Computed values

silver monoiodide (space group P6_3/mmc) by HSE06 -> calculated smallest direct band-gap energy E_g,dir 2.11 eV; vs expt.: AgI (wurtzite, P63mc): band gap 2.8 eV (300 K)
NaBiO3 (space group C2/m) by PBEsol (remark: doubtful) -> static ε_r 9.3